tetragonal Nb5Sb4 (I4/m) by DFT (r2SCAN) → volume of the unit cell (Z = 2) 386.3 Å³
tetragonal Au2GeMoO6 (P-4) by DFT (r2SCAN) → unit cell volume (Z = 8) 1112 Å³
K2La2Ti3O10 (I4/mmm) by DFT-PBE → volume of the unit cell 459.0 Å³, number of formula units Z 2
La2S3 (Pnma) by r²SCAN+rVV10 → conventional cell volume 498.8 Å³, number of formula units Z 4
trigonal RaMgPH (P3m1) by HSEsol → volume of the unit cell (4 atoms) 87.64 Å³
rhombohedral YScCSe (R3m) by PET-OMat-S (machine-learned potential) → cell volume (hexagonal axes) 220.3 Å³, number of atoms in the cell 12
cubic Pd3Sn (Fm-3m) by DFT-PBEsol → cell volume 252.2 Å³, number of atoms in the cell 16
RbGaSn (P63/mmc) by r²SCAN+rVV10 → unit cell volume (Z = 2) 206.8 Å³
Nb2Pb (I4/mmm) by DFT (r2SCAN) → volume of the conventional unit cell 119.3 Å³, number of formula units Z 2
tetragonal AlIn (P4/mmm) by DFT-PBEsol → unit cell volume 42.01 Å³, number of atoms in the cell 2
orthorhombic Mn2Co3In (Cmmm) by DFT-PBEsol → unit cell volume 146.3 Å³, number of atoms in the cell 12
orthorhombic FeAlB (Cmcm) by DFT (r2SCAN) → unit-cell volume (12 atoms) 120.5 Å³